| Crystal | Space group | System | Functional | Remark | Result | expt. |
|---|---|---|---|---|---|---|
| Ta2O5 | Pmma | - | r²SCAN shifted to the HSE06 gap | - | refractive index at 589 nm (along a) 2.11; refractive index at 589 nm (along b) 2.48; refractive index at 589 nm (along c) 2.22 | Ta2O5 (phase not stated): refractive index 2.28 (at 400 nm), refractive index 2.24 (single crystal, at 514.5 nm) |
| Mg<sub>2</sub>HfTi | R3m | - | DFT-r2SCAN | - | quadrupole coupling size (Ti) 20.8 MHz; highest NQR line (Ti) 4.45 MHz | - |
| KNa2Sn2I7 | Imm2 | - | r²SCAN+rVV10 | - | energy above hull 45 meV/atom; cohesive energy 2.68 eV/atom; density 4.11 g/cm³; formation energy with spin-orbit coupling -0.975 eV/atom | - |
| C<sub>6</sub>H<sub>4</sub>BrNO<sub>2</sub>Pb | C2/c | - | r²SCAN+rVV10 | - | shear modulus 7.3 GPa; Young's modulus 19.0 GPa; Poisson ratio 0.30; density 3.55 g/cm³; hydrostatic bulk modulus 14.5 GPa; universal anisotropy index 4.4 | - |
| TiSn<sub>3</sub>O<sub>8</sub> | Immm | Al at the Ti position | DFT-HSE06 | further charges may be stable | emission width at 300 K (electron capture at charge 0) 0.70 eV | - |
| CaYCu2 | Fm-3m | - | DFT-r2SCAN | - | states at the Fermi level per eV per atom of its element (Ca 3d) 0.53; states at the Fermi level per eV per atom of its element (Y 4d) 1.08; states at the Fermi level per eV per atom of its element (Cu 3d) 0.10 | - |
| MnPtAsO6 | C2/c | - | r²SCAN+U | - | mean phonon frequency 412 cm-1; Debye temperature of the mean phonon frequency 790 K; widest phonon gap 24 cm-1; zero point energy 76.6 meV/atom; isochoric specific heat at 298 K 0.380 J/(g K) | - |
| SnGe<sub>5</sub>SeTe<sub>5</sub> | Pm | - | PET-OMat-S (machine-learned potential) | - | volume 28.5 Å³/atom | - |
| PbBr<sub>3</sub> | C2/m | +1.12% shear strain between [100] and [010] | rev-vdW-DF2 | - | lowest optical phonon at the zone centre (negative if imaginary) 25.20 cm⁻¹ | - |
| non-crystalline B<sub>0.5</sub>Y<sub>0.32</sub>Al<sub>0.18</sub>O<sub>1.5</sub> | - | - | r²SCAN+rVV10 | a learned potential made the glass; this method failed its lab check; its conductivities tend to be low | Allen-Feldman thermal conductivity (600 K) 0.822 W/(m K) | - |
| Ca5Pb9MnSi9O33 | P-6 | - | r²SCAN+U | - | electron mass (in the ab plane) 18 m_e; electron mass (along c) 17 m_e | - |
| Cu<sub>15</sub>Si<sub>4</sub> | I-43d | - | DFT-r2SCAN | - | states at the Fermi level 0.20 per eV per atom | - |